At the UppASD on a fit to orders in HSE06 level, RbBaFe3O6 [C2221] (couplings: orders-hse06, transition: Néel, kelvin: 300) shows a frequency of the highest magnons at 300 K of 34.9 THz and a Néel temperature that the spin dynamics takes of 1236 K.